Calculated properties

At the DFT (PBEsol) level, orthorhombic CuNiPtSc [Pmmm, #47] shows a heat of formation of -0.7 eV per atom.
At the r2SCAN meta-GGA level, rhombohedral MoTiC₂ [R3̄m, #166] shows a heat of formation of -0.5 eV per atom.
At the r2SCAN meta-GGA level, monoclinic Ge₃SiTe₅ [P2₁/c, #14] shows a heat of formation of -0.1 eV per atom.
At the r²SCAN+U level, RaCoF6 [C2/m] shows a heat of formation of -2.8 eV per atom.
At the r²SCAN+U level, Ca2FeMoO6 [P-1] shows a heat of formation of -2.5 eV per atom.
According to r2SCAN meta-GGA, tetragonal In₈Te [I4/mmm, #139] has a heat of formation of 0.0 eV per atom.
According to r2SCAN meta-GGA, orthorhombic Ni₃Mn [Cmmm, #65] has a heat of formation of -0.1 eV per atom.
At the r2SCAN meta-GGA level, rhombohedral La₃CaC₆ [R3c, #161] shows a heat of formation of -0.2 eV per atom.
According to PET-OMat-S (machine-learned potential), hexagonal NiZrP [P6₃/mmc, #194] has a heat of formation of -1.2 eV per atom.
At the r²SCAN+rVV10 level, rhombohedral NdRbSe₂ [R3̄m, #166] shows a heat of formation of -2.0 eV per atom.
At the SevenNet-l3i5 (machine-learned potential) level, orthorhombic SnPb₄S₃Se₂ [Imm2, #44] shows a heat of formation of -0.5 eV per atom.
At the rev-vdW-DF2 level, trigonal Mg₃Sb₂ shows a heat of formation of -0.4 eV per atom. Experiment gives it a formation enthalpy of -68.1 kcal/mol.
According to r2SCAN meta-GGA, TiLiB [Cmcm] has a heat of formation of -0.4 eV per atom.
At the DFT-LDA level, cubic LuBa₂PO₆ [Fm3̄m, #225] shows a heat of formation of -3.3 eV per atom.
At the r2SCAN meta-GGA level, orthorhombic Ca₃SrGeSi₃ [Pmm2, #25] shows a heat of formation of -0.6 eV per atom.
At the DFT (PBEsol) level, monoclinic PdCoSi₂ [P2₁/m, #11] (1 + 1 superlattice) shows a heat of formation of -0.6 eV per atom.
According to DFT-LDA, tetragonal GaNi₆Ta [P4/mmm, #123] (remark: doubtful: it includes the strain energy of another functional's geometry) has a heat of formation of -0.4 eV per atom.
At the r²SCAN+D3(BJ) level, orthorhombic TiS₅ [Cmcm, #63] shows a heat of formation of -0.8 eV per atom.
According to PET-OMat-S (machine-learned potential), hexagonal Ti₃Zr₃Si₂P [P6̄2m, #189] has a heat of formation of -0.9 eV per atom.
At the r²SCAN+D4 level, Na2CdGe2S6 [Cc] shows a heat of formation of -0.8 eV per atom.
At the AM05 level, orthorhombic AgCoRuV [Pmmm, #47] shows a heat of formation of 0.2 eV per atom.
According to r²SCAN+U+rVV10, monoclinic CoPbKCl₅ [C2/c, #15] has a heat of formation of -1.4 eV per atom.
According to r²SCAN+rVV10, monoclinic C₁₅H₁₇F₂NO₂ [P2₁, #4] has a heat of formation of -0.2 eV per atom.
At the r²SCAN+rVV10 level, Rb2KMg2Cl7 [I4/mmm] shows a heat of formation of -2.3 eV per atom.